## orthorhombic La$_4$RuAg$_3$ [Pmm2]
DFT (r2SCAN) results
bulk modulus B: 54 GPa

## wurtzite-stannite Ag$_2$HgSnSe$_4$
r2SCAN+rVV10 results
bulk modulus B: 45 GPa

## YScPt2 [P21/m]
DFT (r2SCAN) results
bulk modulus B: 113 GPa

## monoclinic CaTaNbO$_6$ [Cm]
MACE-MPA-0 (machine-learned potential) results
bulk modulus B: 94 GPa

## γ-CaP2O6 [Cc]
DFT (r2SCAN) results
bulk modulus B: 66 GPa

## La2YMg6 [P6/mmm]
DFT (r2SCAN) results
bulk modulus B: 36 GPa

## rhombohedral SrLa$_3$Ir$_8$ [R3m]
DFT (r2SCAN) results
bulk modulus B: 180 GPa

## kesterite-type Cu$_2$ZnGeTe$_4$
r2SCAN+rVV10 results
bulk modulus B: 57 GPa

## Na2Li4Ac2BiSb3 [Cm]
PET-MAD-S 1.6 (machine-learned potential) results
bulk modulus B: 34 GPa

## Cr2Rh5 [C2/c]
DFT (r2SCAN) results
bulk modulus B: 221 GPa

## monoclinic Ag$_3$CoF$_6$ [P2$_1$/c]
r2SCAN+U results
bulk modulus B: 63 GPa

## Zr2Ni2Si3 [C2/m]
DFT (r2SCAN) results
bulk modulus B: 143 GPa

## HfPb2GeO8 [Immm]
DFT-PBEsol results
bulk modulus B: 170 GPa

## triclinic SrPbCu$_4$O$_4$ [P-1]
r2SCAN+U results
bulk modulus B: 62 GPa

## Cu2HgSiSe2Te2 [C2]
PET-MAD-S 1.6 (machine-learned potential) results
bulk modulus B: 57 GPa

## trigonal CdZnTeSe [P3m1]
r2SCAN+rVV10 results
bulk modulus B: 50 GPa

## monoclinic TaMnAu$_6$ [C2/m]
DFT (r2SCAN) results
bulk modulus B: 164 GPa

## Pr10C4Br15 [P-1]
r2SCAN+rVV10 results
bulk modulus B: 29 GPa

## Ba4GaSn3 [Pmm2]
DFT (r2SCAN) results
bulk modulus B: 29 GPa

## tetragonal Fe$_2$Ir$_4$ZnAl [P4/mmm]
DFT (r2SCAN) results
bulk modulus B: 253 GPa

## hexagonal Zr$_6$CoAl$_2$ [P-62m]
DFT (r2SCAN) results
bulk modulus B: 110 GPa

## tetragonal MoAgNi$_2$ [I-4m2]
MACE-MPA-0 (machine-learned potential) results
bulk modulus B: 180 GPa

## monoclinic Ca$_3$S$_2$BrCl [Cm]
hybrid DFT (HSE06) results
bulk modulus B: 32 GPa

## orthorhombic LaSc$_2$S$_4$ [Cmcm]
DFT (r2SCAN) results
bulk modulus B: 84 GPa